First-principles data

intermetallic Fe5Pt3 (Cmmm); DFT (PBEsol); electron-phonon resistivity at 300 K: 5.6 micro-ohm cm
WFe2Ir (I-4m2); r2SCAN meta-GGA; W 5d PDOS at EF (states/eV/W atom): 0.58; Fe 3d PDOS at EF (states/eV/Fe atom): 0.80; Ir 5d PDOS at EF (states/eV/Ir atom): 0.44
scandium titanium tungsten carbide ScTiW2C3 (Cm); r2SCAN meta-GGA; principal component of the electric field gradient at the scandium site: 1.46 ×10²¹ V/m²; EFG asymmetry (Sc): 0.21; magnitude of e²qQ/h at the Sc site: 7.79 MHz; highest pure quadrupole resonance frequency of scandium: 1.66 MHz; principal component of the electric field gradient at the titanium site: 2.00 ×10²¹ V/m²; EFG asymmetry (Ti): 0.14
K2NaBP2 (C2/m), n-type carriers; r²SCAN with spin–orbit coupling; Seebeck coefficient at room temperature and a carrier concentration of 1e+18 cm⁻³: -616 uV/K; Seebeck coefficient at room temperature and a carrier concentration of 1e+19 cm⁻³: -418 uV/K; Seebeck coefficient at room temperature and a carrier concentration of 1e+20 cm⁻³: -224 uV/K; Seebeck coefficient at room temperature and a carrier concentration of 1e+21 cm⁻³: -68 uV/K
intermetallic La6RhAu3 (P21/c); r2SCAN meta-GGA; Bader volume averaged over La sites: 27.9 Å³; Bader volume averaged over Rh sites: 32.0 Å³; Bader volume averaged over Au sites: 38.8 Å³
intermetallic ScTiPd4 (Cmcm); r2SCAN meta-GGA; resistivity–mean free path product along the worst axis: 38.8 ×10⁻¹⁶ Ω m²
argyrodite (Ag8GeS6), substitutional Fe impurity at the Ge site; DD-RSH-CAM; (-/0) charge transition level above the VBM: 0.26 eV; (-/0) charge transition level below the CBM: 1.51 eV
barium europium zirconium oxide BaEuZr2O6 (P4/mmm); r2SCAN meta-GGA; electron DOS mass mde: 0.69 mₑ; effective density of states for electrons at room temperature: 1.4e+19 cm⁻³; energy offset of the next same-spin conduction band: 0.00 eV; absolute energy difference between the majority- and minority-spin conduction band edges: 0.10 eV; density of states effective mass of holes: 43 mₑ; valence band effective density of states Nv at room temperature: 7.1e+21 cm⁻³
Pd6InAs (P4/mmm); r2SCAN meta-GGA (remark: metallic, and in good metals electrons carry most of the heat); K/μ: 3.68; speed of sound (longitudinal): 4.52 km s⁻¹; shear-wave speed cs: 2.02 km s⁻¹; average acoustic velocity: 2.28 km s⁻¹; Debye temperature θD: 272 K; κL,min: 0.77 W m⁻¹ K⁻¹
zinc-blende gallium arsenide, complex formed by As on the Ga site and a substitutional S impurity at the As site; HSE06 hybrid DFT; Eb (EF at the VBM, positive = bound): -0.42 eV; Eb (EF at midgap, positive = bound): 0.75 eV; Eb (EF at the CBM, positive = bound): 0.93 eV; Eb (neutral defects, positive = bound): 0.93 eV
vanadium manganese iron germanide VMnFeGe (F-43m); r2SCAN meta-GGA; second-order elastic constant C11: 447 GPa; second-order elastic constant C12: 163 GPa; second-order elastic constant C44: 149 GPa
Hf2Co2Ir2GaAl (P-4m2), iridium-193 Mössbauer spectra; r2SCAN meta-GGA; isomer shift at Ir nuclei with respect to a metallic Ir absorber: 0.99 mm/s
magnesium indium telluride (I-42m); r²SCAN+rVV10 shifted to the HSE06 gap; calculated E_onset − Eg: 0.08 eV; lowest photon energy with direct absorption coefficient α_dir ≥ 10 μm⁻¹: 2.51 eV; absorption coefficient at 589 nm from direct transitions: 4.5 per μm; ideal PCE at 0.5 μm absorber thickness (direct transitions only): 28.1 %
potassium sodium plutonium oxide K3NaPu2O9 (P-3m1); r²SCAN+U; principal component of the electric field gradient at the sodium site: -0.173 ×10²¹ V/m²; EFG asymmetry (Na): 0.00; magnitude of e²qQ/h at the Na site: 0.436 MHz; highest pure quadrupole resonance frequency of sodium: 0.218 MHz
copper iron oxide Cu2FeO4 (Imma); r²SCAN+U+rVV10; net spin moment: 0.00 Bohr magnetons per atom
CaAs2O6 (P-31m), interstitial H, in the growth that favours it most; r²SCAN with HSE06 band edges (remark: further charges may be stable); charge-state +1 formation energy (EF at the VB maximum): -2.43 eV; charge-state 0 formation energy (EF at the VB maximum): 2.42 eV; charge-state -1 formation energy (EF at the VB maximum): 7.06 eV
potassium copper molybdenum chloride KCuMoCl6 (C2/c); r²SCAN+U+rVV10; principal component of the electric field gradient at the potassium site: -1.55 ×10²¹ V/m²; EFG asymmetry (K): 0.06; magnitude of e²qQ/h at the K site: 2.25 MHz; highest pure quadrupole resonance frequency of potassium: 1.13 MHz; principal component of the electric field gradient at the copper site: -17.5 ×10²¹ V/m²; EFG asymmetry (Cu): 0.00
cadmium plutonium oxide Cd3PuO6 (P-1); r²SCAN+U; calculated band gap Eg: 1.35 eV
titanium dioxide-II, interstitial Ti; the study of a defect in HSE06 (with r²SCAN's lattice and size correction); HSE06 donor charge transition level below the conduction band minimum: 0.04 eV; HSE06-calculated depth ΔE of the deepest defect level from the closer of Ec and Ev: 1.03 eV
amorphous Hf-Si-Zr-O-N (cation ratio Hf:Si:Zr = 64:20:16, N/(N+O) = 0.12); r²SCAN+rVV10 (remark: a learned potential made the glass); ρ: 7.583 g/cm³; Young's modulus: 130.679 GPa; mean coordination of the cations: 5.791; average distance between bonded atoms: 2.054 Å; energy of formation ΔEf: -3.284 eV atom⁻¹
erbium gallium sulfide Er3GaS6 (Cmc21); r2SCAN meta-GGA; second-order elastic constant C44: 26.8 GPa; second-order elastic constant C55: 29.2 GPa; second-order elastic constant C66: 25.9 GPa
Ti2CrIr2PdAl2 (P-4m2); r2SCAN meta-GGA; second-order elastic constant C11: 332 GPa; second-order elastic constant C12: 86.9 GPa; second-order elastic constant C13: 169 GPa; second-order elastic constant C33: 258 GPa; second-order elastic constant C44: 124 GPa; second-order elastic constant C66: 44.6 GPa
I4/mmm CaO2(001) on Immm Na2PtO2(001); r²SCAN+rVV10 with HSE06 band edges; VBO (CaO2 relative to Na2PtO2): -1.66 eV
strontium magnesium zinc fluoride SrMgZnF6 (P312); HSE06+BSE; exciton binding energy (lowest direct state): 2.136 eV; energy of the lowest optically active exciton: 6.556 eV; refractive index at 589 nm including excitonic effects: 1.483
Ta2Se2S (P21/m); r2SCAN meta-GGA; number of electrons in occupied 5d states per Ta atom: 4.0; EF-referenced center of mass of the occupied Ta 5d partial DOS: -3.21 eV; number of electrons in occupied 4p states per Se atom: 4.4; EF-referenced center of mass of the occupied Se 4p partial DOS: -4.17 eV; number of electrons in occupied 3p states per S atom: 4.4; EF-referenced center of mass of the occupied S 3p partial DOS: -4.86 eV
PdBr2 (C2/c); r²SCAN+rVV10; number of electrons in occupied 4d states per Pd atom: 8.9; palladium 4d band centre (filled states only, valence band top at zero): -2.01 eV; number of electrons in occupied 4p states per Br atom: 5.2; bromine 4p band centre (filled states only, valence band top at zero): -2.94 eV
TiMnFeGe (F-43m); r²SCAN with spin–orbit coupling; orbital moment μL of Ti for spins parallel to the a axis: -0.015 Bohr magnetons; orbital moment μL of Mn for spins parallel to the a axis: 0.014 Bohr magnetons; orbital moment μL of Fe for spins parallel to the a axis: 0.048 Bohr magnetons
lanthanum titanium zinc germanide LaTiZnGe2 (I-4m2); HSE06 hybrid DFT; net spin moment: 0.17 Bohr magnetons per atom
tilasite (CaMg(AsO4)F), Mg vacancy, at the defect's most favorable μ limit; r²SCAN with HSE06 band edges; charge-state +1 formation energy (EF at the VB maximum): 3.95 eV; charge-state 0 formation energy (EF at the VB maximum): 5.64 eV; charge-state -1 formation energy (EF at the VB maximum): 6.42 eV; charge-state -2 formation energy (EF at the VB maximum): 8.68 eV
Ga6PAs4Sb (P3m1); DFT (PBEsol); volume per atom: 23.2 Å³/atom
lanthanum nickel zirconium oxide La2NiZrO6 (R-3), lattice parameters set to La2NiTiO6 values; r2SCAN meta-GGA; maximum local spin moment: 1.652 Bohr magnetons
iridium silicide Ir3Si7 (Im-3m); r2SCAN meta-GGA; bulk elastic modulus: 206 GPa